Compound & Symmetry & Theory & Result \\
\hline
Li$_{2}$TaO$_{3}$ & Fddd & r2SCAN meta-GGA & second-order elastic constant C$_{44}$ 100 GPa; second-order elastic constant C$_{55}$ 50.1 GPa; second-order elastic constant C$_{66}$ 107 GPa \\
Sc$_{3}$Pt$_{3}$Al$_{8}$ & C2/m & r2SCAN meta-GGA & second-order elastic constant C$_{46}$ -12.4 GPa \\
La$_{5}$Al$_{2}$ & Ibam & r2SCAN meta-GGA & second-order elastic constant C$_{11}$ 52.7 GPa; second-order elastic constant C$_{12}$ 38.1 GPa; second-order elastic constant C$_{13}$ 23.0 GPa; second-order elastic constant C$_{22}$ 48.2 GPa; second-order elastic constant C$_{23}$ 25.0 GPa; second-order elastic constant C$_{33}$ 76.4 GPa \\
HfZrP2 & P-6m2 & r2SCAN meta-GGA & second-order elastic constant C$_{11}$ 225 GPa; second-order elastic constant C$_{12}$ 98.9 GPa; second-order elastic constant C$_{13}$ 103 GPa; second-order elastic constant C$_{33}$ 268 GPa; second-order elastic constant C$_{44}$ 132 GPa \\
Mn$_{3}$Cr$_{3}$W$_{2}$O$_{16}$ & P1 & r2SCAN+U & second-order elastic constant C$_{45}$ -1.2 GPa; second-order elastic constant C$_{46}$ 1.9 GPa; second-order elastic constant C$_{56}$ 8.7 GPa \\
Nd$_{3}$Ru$_{4}$Ge$_{13}$ & Pm-3n & r2SCAN meta-GGA & second-order elastic constant C$_{11}$ 195 GPa; second-order elastic constant C$_{12}$ 77.3 GPa; second-order elastic constant C$_{44}$ 58.7 GPa \\
Ga3AlN4 & Cm & r2SCAN meta-GGA & second-order elastic constant C$_{44}$ 114 GPa; second-order elastic constant C$_{55}$ 131 GPa; second-order elastic constant C$_{66}$ 106 GPa; second-order elastic constant C$_{15}$ 27.0 GPa; second-order elastic constant C$_{25}$ -16.0 GPa; second-order elastic constant C$_{35}$ -13.6 GPa \\
Y6InSe5 & C2/m & r2SCAN+rVV10 & second-order elastic constant C$_{11}$ 133 GPa; second-order elastic constant C$_{12}$ 39.2 GPa; second-order elastic constant C$_{13}$ 57.4 GPa; second-order elastic constant C$_{22}$ 133 GPa; second-order elastic constant C$_{23}$ 56.8 GPa; second-order elastic constant C$_{33}$ 115 GPa \\
Mg$_{4}$ZrAg$_{5}$ & P4/mmm & r2SCAN meta-GGA & second-order elastic constant C$_{11}$ 99.1 GPa; second-order elastic constant C$_{12}$ 62.7 GPa; second-order elastic constant C$_{13}$ 70.4 GPa; second-order elastic constant C$_{33}$ 89.0 GPa; second-order elastic constant C$_{44}$ 57.1 GPa; second-order elastic constant C$_{66}$ 47.8 GPa \\
Ce$_{3}$(BO$_{3}$)$_{2}$Cl$_{3}$ & P6$_{3}$/m & r2SCAN+U & second-order elastic constant C$_{11}$ 147 GPa; second-order elastic constant C$_{12}$ 38.8 GPa; second-order elastic constant C$_{13}$ 31.0 GPa; second-order elastic constant C$_{33}$ 111 GPa; second-order elastic constant C$_{44}$ 8.9 GPa \\
BaMg5In2 & Immm & r2SCAN meta-GGA & second-order elastic constant C$_{44}$ 12.9 GPa; second-order elastic constant C$_{55}$ 32.7 GPa; second-order elastic constant C$_{66}$ 29.8 GPa \\
BaPdZrS$_{3}$ & P2$_{1}$/m & r2SCAN meta-GGA & second-order elastic constant C$_{11}$ 76.1 GPa; second-order elastic constant C$_{12}$ 39.9 GPa; second-order elastic constant C$_{13}$ 59.0 GPa; second-order elastic constant C$_{22}$ 133 GPa; second-order elastic constant C$_{23}$ 50.2 GPa; second-order elastic constant C$_{33}$ 101 GPa \\
CrWO$_{3}$ & P2$_{1}$/c & r2SCAN+U & second-order elastic constant C$_{46}$ -6.2 GPa \\
Pt$_{3}$Si & P4/mbm & r2SCAN meta-GGA & second-order elastic constant C$_{11}$ 293 GPa; second-order elastic constant C$_{12}$ 200 GPa; second-order elastic constant C$_{13}$ 196 GPa; second-order elastic constant C$_{33}$ 388 GPa; second-order elastic constant C$_{44}$ 88.6 GPa; second-order elastic constant C$_{66}$ 87.5 GPa \\
YNi$_{5}$Si$_{3}$ & Pnma & r2SCAN meta-GGA & second-order elastic constant C$_{11}$ 302 GPa; second-order elastic constant C$_{12}$ 103 GPa; second-order elastic constant C$_{13}$ 138 GPa; second-order elastic constant C$_{22}$ 282 GPa; second-order elastic constant C$_{23}$ 150 GPa; second-order elastic constant C$_{33}$ 234 GPa \\
CaMnB$_{2}$O$_{5}$ & P2$_{1}$/c & r2SCAN+U & second-order elastic constant C$_{11}$ 205 GPa; second-order elastic constant C$_{12}$ 70.8 GPa; second-order elastic constant C$_{13}$ 93.7 GPa; second-order elastic constant C$_{22}$ 153 GPa; second-order elastic constant C$_{23}$ 61.7 GPa; second-order elastic constant C$_{33}$ 169 GPa \\